vanadium nickel germanide VNiGe (P-6m2, #187)
functional: PBEsol+DMFT
electronic specific heat coefficient Cel/T: 13.551 mJ/(mol K²)

Y4Ir7Ga6 (Im-3m)
functional: DFT-r2SCAN
formation energy relative to the convex hull: 8 meV/atom
cohesive energy (E_coh): 5.74 eV per atom
Fermi-level density of states: 0.47 per eV per atom
bare Sommerfeld coefficient: 18.7 mJ/(mol K²)
ρ: 12.02 g/cm³
ΔHf (incl. SOC): -0.829 eV per atom

Tb-V-Fe compound TbV4Fe8 (I4/mmm, #139)
functional: DFT-r2SCAN
formation energy relative to the convex hull: 76 meV/atom
Fermi-level density of states: 0.54 per eV per atom
bare Sommerfeld coefficient: 16.5 mJ/(mol K²)
ρ: 7.63 g/cm³
net magnetic moment excluding 4f moments: 11.06 μB per formula unit

In2AsP (P-4m2, #115)
functional: r²SCAN+rVV10
lattice vibrational entropy at 50 K: 21.2 J/(mol K)
lattice vibrational entropy at 100 K: 53.2 J/(mol K)
lattice vibrational entropy at 200 K: 104.4 J/(mol K)
lattice vibrational entropy at 298 K: 140.0 J/(mol K)
lattice vibrational entropy at 600 K: 206.8 J/(mol K)
lattice vibrational entropy at 1000 K: 257.2 J/(mol K)